DFT results

r²SCAN predicts that DyNi4Si (Cmmm, No. 65) has a unit cell volume (Z = 2) of 158.6 Å³.
r²SCAN gives Ba2Mn3Sb2O2 (I4/mmm, No. 139) a unit cell volume of 395.5 Å³, a number of formula units Z of 2 and a volume per atom of 21.97 Å³.
GGA-PBEsol predicts that HfZr3C4 (Cmmm, No. 65) has a unit cell volume of 201.6 Å³ and a number of atoms in the cell of 16.
r²SCAN gives SrMgSn (Pnma, No. 62) a unit cell volume (Z = 4) of 355.4 Å³.
rVV10 gives LiO2Cl (Cmcm, No. 63) a unit cell volume of 222.7 Å³, a number of atoms in the cell of 16 and a volume per atom of 13.92 Å³.
GGA-PBEsol predicts that AlBiS (Pnma) has a unit cell volume (Z = 4) of 307.2 Å³ and a volume per atom of 25.60 Å³.
r²SCAN predicts that PoCl2 (Fm-3m, No. 225) has a unit cell volume (12 atoms) of 347.1 Å³ and a volume per atom of 28.92 Å³.
LDA predicts that rhombohedral Bi has a unit cell volume (hexagonal axes) of 201.7 Å³, a number of atoms in the cell of 6 and a volume per atom of 33.62 Å³.
r²SCAN gives CaCu3Ti4O12 (Im-3) a unit cell volume (Z = 2) of 403.2 Å³.
HSE gives CuRuO4 (Pnc2, No. 30) a unit cell volume (12 atoms) of 118.8 Å³.
r²SCAN predicts that Cr3Ir (Immm, No. 71) has a unit cell volume (8 atoms) of 96.90 Å³.
r²SCAN+rVV10 predicts that LiVP2O7 (P2_1, No. 4) has a unit cell volume (Z = 2) of 254.8 Å³.
SCAN predicts that L12 YAl3 (Pm-3m) has a unit cell volume of 76.27 Å³ and a number of formula units Z of 1.
GGA-PBEsol gives ScRhGa (Pnma, No. 62) a unit cell volume of 199.3 Å³ and a number of atoms in the cell of 12.
HSE gives Ga2NP (Pmc21) a unit cell volume (8 atoms) of 123.3 Å³ and a volume per atom of 15.42 Å³.
r²SCAN+rVV10 predicts that Cu2IBr4 (P1) has a unit cell volume of 405.0 Å³ and a number of atoms in the cell of 14.
r²SCAN predicts that BiCu3S4 (Pmn21) has a unit cell volume (16 atoms) of 322.6 Å³.
r²SCAN+D3(BJ) gives TaPtSe4 (P2/m, No. 10) a unit cell volume (6 atoms) of 136.1 Å³.
r²SCAN gives LiSr3PaN4 (Pnna) a unit cell volume (Z = 4) of 679.3 Å³ and a volume per atom of 18.87 Å³.
r²SCAN+rVV10 gives ScIn3S6 (P21/m) a unit cell volume (20 atoms) of 463.2 Å³.
PET-MAD-S 1.6 (machine-learned potential) gives Ti2CSn MAX phase a unit cell volume of 119.8 Å³, a number of formula units Z of 2 and a volume per atom of 14.98 Å³.
GGA-PBE gives B2 NiAl a unit cell volume (2 atoms) of 24.21 Å³.
SCAN+rVV10 predicts that Ra2LaMoO6 (Fm-3m, No. 225) has a unit cell volume (40 atoms) of 649.4 Å³.
GGA-PBE predicts that rock salt ScSe has a unit cell volume (Z = 4) of 164.7 Å³ and a volume per atom of 20.59 Å³.